Simulation summary

SrZn2F6 (space group P-31m) by SevenNet-0 (machine-learned potential) -> unit cell volume 132.9 Å³, number of atoms in the cell 9